Simulation summary

ordered Ba₀.₂₅Sr₀.₇₅F₂ (space group Pm3̄m), F self-interstitial (Fᵢ) / r²SCAN with HSE06 band edges / emission bandwidth at room temperature for electron capture by a center of charge 0 0.66 eV
PoCO₃ (space group R3m) / rev-vdW-DF2 / volume per atom 15.3 Å³ per atom
C₅H₄O₂N₄ (space group P1̄) / r²SCAN+rVV10 / formation energy relative to the convex hull 135 meV per atom / atomization energy per atom 5.18 eV/atom / volumetric mass density 1.84 g/cm^3
RbFeOsP2 (space group I-4m2) / r2SCAN meta-GGA / DOS at the Fermi level 0.51 per eV per atom
K2Cu2Si3C (space group I4mm) / rVV10 / directionally averaged hole effective mass (harmonic mean) 0.714 m0
C8H9CuN5O3S (space group P-1) / r²SCAN+rVV10 / average QTAIM charge of Cu 1.00 e / average QTAIM charge of C 0.38 e / average QTAIM charge of O -0.56 e / average QTAIM charge of N -0.66 e / average QTAIM charge of H 0.13 e / average QTAIM charge of S -0.24 e
Sc₃NiIr₂ (space group P4/mmm) / r2SCAN meta-GGA / ħω_p (intraband, unscreened) 4.87 eV / minimum unscreened plasma energy over polarizations 3.86 eV / lowest-energy plasmon 12.86 eV / localised surface plasmon Q factor (−ε1/ε2) for 633 nm light 0.49 / solar absorptance at zero transmittance 40 % / T_lum (film thickness 10 nm) 43 %
Sc6Ir2O (space group P21/c) / r2SCAN meta-GGA / average QTAIM charge of Sc 1.44 e / average QTAIM charge of Ir -3.27 e / average QTAIM charge of O -1.53 e
ThNF (space group R3̄m), hole carriers / r²SCAN with spin–orbit coupling / thermopower at 900 K for a doping level of 1e+18 cm⁻³ 738 μV K⁻¹ / thermopower at 900 K for a doping level of 1e+19 cm⁻³ 540 μV K⁻¹ / thermopower at 900 K for a doping level of 1e+20 cm⁻³ 341 μV K⁻¹ / thermopower at 900 K for a doping level of 1e+21 cm⁻³ 146 μV K⁻¹
alpha-MnMoO4 (space group C2/m), temperature: 300 / Boltzmann equation in PET-OMat, on a structure that the potential relaxed and DFT didn't (remark: without scattering by spins) / orientationally averaged κph at room temperature from the BTE with MLIP force constants 1.41 W/m-K / lattice contribution to the thermal conductivity at room temperature, maximum over all directions (Boltzmann transport, machine-learnt potential) 1.55 W/m-K / min. principal κL (300 K, BTE, MLIP) 1.25 W/m-K / max-to-min anisotropy ratio of the phonon thermal conductivity at room temperature from BTE calculations with a machine-learned force field 1.25 / MLIP-BTE average κ_lat at room temperature with no isotope scattering 1.42 W/m-K / BTE-calculated a-axis lattice thermal conductivity κL at room temperature using a machine learning potential (MLP) 1.49 W/m-K
Y2Co2Al (space group C2/c) / r2SCAN meta-GGA / volume per atom 18.8 Å³ per atom
Sc3As2Te (space group I4/mmm) / r2SCAN meta-GGA / Fermi-level DOS projected onto Sc 3d orbitals (per eV per Sc atom) 0.54 / Fermi-level DOS projected onto As 4s orbitals (per eV per As atom) 0.002 / Fermi-level DOS projected onto As 4p orbitals (per eV per As atom) 0.061 / Fermi-level DOS projected onto Te 5s orbitals (per eV per Te atom) 0.004 / Fermi-level DOS projected onto Te 5p orbitals (per eV per Te atom) 0.059
Li₂ReCl₆ (space group R3̄) / HSE06+D3(BJ) / lowest optical phonon frequency at Γ (imaginary shown as negative) 100.2 1/cm
UMoO4 (space group Cmmm) / HSE06 hybrid DFT / theoretical smallest direct gap 1.60 eV
Ba2MnNpS5 (space group Cmc21) / r²SCAN+rVV10 / magnitude of ms(Mn) with SOC 4.02 Bohr magnetons / magnitude of ms(Np) with SOC 2.76 Bohr magnetons
CsCl-type RuSi (space group Pm3̄m), -3.6% [111] uniaxial strain, lateral dimensions fixed / DFT (PBEsol) / electronic DOS in a window of about ±0.2 eV centered on the Fermi energy 0.093 states/eV per atom / energy relative to the unstrained structure 22.26 meV per atom / uniaxial normal stress (compression negative) -17.28 GPa